DFT results

[EAM (force field)] NiPtCu2Fe4 (Amm2): cell volume (16 atoms) = 187.1 Å³
[optB88-vdW] bulk Janus 3R-MoSSe: unit-cell volume (hexagonal axes) = 177.9 Å³, number of atoms in the cell = 9
[DFT (PBE)] Al2Y2ScN5 (R3m): cell volume V (hexagonal axes) = 434.6 Å³, number of formula units Z = 3
[DFT (PBE)] FeBa3Te4Br (I4/mcm): unit cell volume (Z = 4) = 1298 Å³